Computed values

DFT-r2SCAN predicts that InAl3As4 [P-43m] has a bulk modulus of 71 GPa.
DFT-r2SCAN gives PdTb2BaO5 [P4/mbm] (remark: 4f levels left out) a band gap pressure coefficient of 20.3 meV/GPa, a calculated volumetric deformation potential of the energy gap of -3.00 eV, a calculated slope of the minimum direct gap vs. ln(V/V_0) of -3.20 eV and a bulk modulus B of 148 GPa.
DFT-PBEsol predicts that a neutral Au vacancy in AgAuHf [I4mm] (27-site supercell) has a density of electronic states g(E) within roughly 0.4 eV on either side of the Fermi level of 0.482 states/eV per atom.
DFT-r2SCAN predicts that Be in an interstitial position in L12 Ni3Si (remark: with a doubt in its output) has a single-atom beryllium binding energy in the host of -2.51 eV.
PET-OMat-S (machine-learned potential) gives InGe2Te3 [Immm] a G_Hill of 23.78 GPa, a modulus of elasticity (Hill average) of 61.44 GPa, a Poisson's ratio ν_H in the Hill approximation of 0.292, a longitudinal acoustic velocity (polycrystalline average) of 3.598 km/s, a transverse acoustic velocity v_T in polycrystalline form of 1.950 km/s and a Θ_D (elastic) of 212.2 K.
r2SCAN+rVV10 gives ScTl2CsCl6 [R-3] a basal-plane hole effective mass of 1.9 m0 and a m_h* (∥ c) of 7.7 m0.
r2SCAN+rVV10 gives Rb6Cl5F [C2/m] a calculated min. direct gap of 5.48 eV.
r2SCAN+rVV10 gives monoclinic As2Se3 [P21/c] an electron band mass of 0.84 m0. In the lab, As2Se3 (phase not stated) shows an electron mass of 0.36 m_e.